Simulation summary

- C2H8AuBrN4S2 (No. 15): r2SCAN+rVV10 energy above hull 49 meV/atom, cohesive energy 3.88 eV/atom, density 3.21 g/cm³, formation energy with spin-orbit coupling -0.285 eV/atom
- PbUO4 (lead uranate) (No. 15): r2SCAN meta-GGA energy above hull 0.0 meV/atom, cohesive energy 5.95 eV/atom, density 8.71 g/cm³, formation energy with spin-orbit coupling -2.659 eV/atom